DFT results

Q: What does PET-OMat-S (machine-learned potential) give for rhombohedral Ge2NbSb (R3m) (remark: doubtful: it relaxed to a cell whose proportions differ from the given one's by over 8%)?
A: The volume of the unit cell (hexagonal axes) is 255.3 Å³, the number of atoms in the cell is 12 and the volume per atom is 21.27 Å³.

Task: estimate the PBEsol result for α-quartz O2Si (P3221).
Answer: volume of the unit cell (9 atoms) 116.1 Å³

Task: estimate the r²SCAN result for Cs2HfBr5I (I4mm).
Answer: volume of the unit cell (Z = 2) 691.1 Å³

Task: estimate the r²SCAN result for orthorhombic CuLa2O4.
Answer: volume of the unit cell 381.1 Å³ and number of formula units Z 4

Q: What does r2SCAN+rVV10 give for ullmannite-type IrSbSe (P213)?
A: The volume of the unit cell (12 atoms) is 239.2 Å³ and the volume per atom is 19.93 Å³.

Task: estimate the PET-OMAD-S (machine-learned potential) result for orthorhombic In3Ni2Pd (Cmmm).
Answer: volume of the unit cell 214.7 Å³ and number of atoms in the cell 12

Q: What does r²SCAN give for monoclinic AsGaSe2Y4 (P2/m)?
A: The volume of the unit cell is 198.5 Å³ and the number of atoms in the cell is 8.

Task: estimate the r2SCAN+rVV10 result for monoclinic NbTe2.
Answer: volume of the unit cell (Z = 6) 479.5 Å³

Q: What does r²SCAN give for Sr3Zn (P4/mmm)?
A: The volume of the unit cell is 167.4 Å³ and the number of formula units Z is 1.

Q: What does PBEsol give for rhombohedral Co3Cu4 (R3)?
A: The volume of the unit cell (hexagonal axes, 21 atoms) is 229.2 Å³.

Task: estimate the r2SCAN+rVV10 result for orthorhombic CuPtSc (Cmcm).
Answer: volume of the unit cell (Z = 4) 194.4 Å³

Q: What does PET-OMAD-S (machine-learned potential) give for orthorhombic AlIn2N3 (Fmm2)?
A: The volume of the unit cell (Z = 4) is 277.2 Å³.

Task: estimate the r²SCAN result for orthorhombic K2Mn3Te4 (Ibam).
Answer: volume of the unit cell (36 atoms) 1170 Å³

Task: estimate the r2SCAN-L result for trigonal O2S2Ti3Zr (P3m1).
Answer: volume of the unit cell 104.5 Å³, number of formula units Z 1 and volume per atom 13.07 Å³

Task: estimate the M06-SX result for tetragonal AgCuGeHgS4 (I-4).
Answer: volume of the unit cell (16 atoms) 343.8 Å³

Q: What does r²SCAN give for hexagonal CdFGeKO3 (P-6m2)?
A: The volume of the unit cell is 120.3 Å³, the number of formula units Z is 1 and the volume per atom is 17.19 Å³.